{"compound": "Fdd2 PtF4(100) on R-3m Sb2Te3(0001)", "method": "r2SCAN+rVV10", "work of separation [J/m²]": 0.661, "shortest distance across [Å]": 2.59, "interface dipole [eV]": 4.59}
{"compound": "tetragonal InGaP2(100) [zincblende (110)]/tetragonal BaO2(001)", "method": "r2SCAN+rVV10", "work of separation [J/m²]": 0.499, "shortest distance across [Å]": 2.22, "interface dipole [eV]": 1.71}
{"compound": "tetragonal Ba2HfS4(001)/tetragonal BaTe3(001)", "method": "r2SCAN+rVV10", "work of separation [J/m²]": 0.36, "shortest distance across [Å]": 2.61, "interface dipole [eV]": -1.24}
{"compound": "P63/mmc MoSe2(0001) on P-6c2 BaTiSi3O9(0001)", "method": "r2SCAN+rVV10", "work of separation [J/m²]": 0.334, "shortest distance across [Å]": 3.11, "interface dipole [eV]": -0.332}
{"compound": "P-3m1 HfSe2(0001) on P42/mnm MgF2(110)", "method": "r2SCAN+rVV10", "work of separation [J/m²]": 0.24, "shortest distance across [Å]": 2.98, "interface dipole [eV]": 0.02}
{"compound": "cubic LaB6(111)/trigonal SnS2(0001)", "method": "r2SCAN+rVV10", "remark": "this method failed a lab check: work of separation", "work of separation [J/m²]": 0.55}
{"compound": "orthorhombic PtSi(011)/monoclinic ScAl3N4(010) [wurtzite (11-20)]", "method": "r2SCAN+rVV10", "remark": "this method failed a lab check: work of separation", "work of separation [J/m²]": 2.18}
{"compound": "fcc Al(111)/spinel Mg2GeO4(111), lattice match 2", "method": "r2SCAN+rVV10", "remark": "this method failed a lab check: work of separation", "work of separation [J/m²]": 2.70}
{"compound": "hexagonal Be(0001)/fcc Pd(111)", "method": "r2SCAN+rVV10", "work of separation [J/m²]": 4.69, "shortest distance across [Å]": 2.14, "contact potential [eV]": 0.07}
{"compound": "hexagonal Ni3N(10-11)/hexagonal InN(10-10)", "method": "r2SCAN+rVV10", "remark": "this method failed a lab check: work of separation", "work of separation [J/m²]": 2.90}
{"compound": "cubic Ca(110)/α-CdP2(100)", "method": "r2SCAN+rVV10", "remark": "this method failed a lab check: work of separation", "work of separation [J/m²]": 1.59}
{"compound": "Fm-3m Pt(111) on R-3m B13C2(0001), fit 2", "method": "r2SCAN+rVV10", "work of separation [J/m²]": 4.47, "shortest distance across [Å]": 2.02, "contact potential [eV]": 0.583}
{"compound": "P4mm BaTiO3(100) on F-43m TbNiSb(100)", "method": "r2SCAN+rVV10", "work of separation [J/m²]": 1.66, "shortest distance across [Å]": 1.80, "interface dipole [eV]": 0.129}
{"compound": "CuAu(101) bonded to MnP-structured PtSi(011)", "method": "r2SCAN+rVV10", "work of separation [J/m²]": 2.40, "work of adhesion (at most twice the metal's surface energy) [J/m²]": 2.40, "contact angle [degrees]": 45, "spacing [Å]": 1.85}
{"compound": "P4/nmm LaCuOS(102) on F-43m BeTe(110)", "method": "r2SCAN+rVV10", "work of separation [J/m²]": 1.04, "shortest distance across [Å]": 1.54, "interface dipole [eV]": -1.16}
{"compound": "tetragonal AlGaAs2(001) [zincblende (100)]/tetragonal BiOBr(001)", "method": "r2SCAN+rVV10", "work of separation [J/m²]": 0.36, "shortest distance across [Å]": 3.13}
{"compound": "trigonal PtSe2(0001)/C15 ScNi2(111), lattice match 2", "method": "r2SCAN+rVV10", "work of separation [J/m²]": 3.45, "shortest distance across [Å]": 2.24, "contact potential [eV]": 1.16}
{"compound": "fcc Al(100)/SnSe(010) [Cmcm]", "method": "r2SCAN+rVV10", "remark": "this method failed a lab check: work of separation", "work of separation [J/m²]": 0.633}
{"compound": "orthorhombic PtSi(100)/rhombohedral Ti5Al2C3(0001)", "method": "r2SCAN+rVV10", "work of separation [J/m²]": 4.32, "shortest distance across [Å]": 2.39, "contact potential [eV]": 0.323}
{"compound": "monoclinic XeF4(10-2)/orthorhombic BaTiO3(010)", "method": "r2SCAN+rVV10", "work of separation [J/m²]": 1.46, "shortest distance across [Å]": 1.91, "interface dipole [eV]": 2.11}
{"compound": "cubic Fe(110)/tetragonal Ga2AsP(100) [zincblende (110)]", "method": "r2SCAN+rVV10", "remark": "this method failed a lab check: work of separation", "work of separation [J/m²]": 2.82}
{"compound": "trigonal Te(10-10)/pyrochlore La2Zr2O7(110)", "method": "r2SCAN+rVV10", "work of separation [J/m²]": 0.29, "shortest distance across [Å]": 2.82, "interface dipole [eV]": 0.15}
{"compound": "Au(111) bonded to Sr-terminated cubic perovskite-structured SrVO3(001)", "method": "r2SCAN+rVV10", "work of separation [J/m²]": 1.23, "work of adhesion (at most twice the metal's surface energy) [J/m²]": 1.23, "contact angle [degrees]": 90}
{"compound": "RuAl(110) bonded to spinel-structured MgAl2O4(001)", "method": "r2SCAN+rVV10", "remark": "this method failed a lab check: a work of adhesion's change between two substrates", "work of separation [J/m²]": 0.880, "work of adhesion (at most twice the metal's surface energy) [J/m²]": 0.883, "contact angle [degrees]": 132}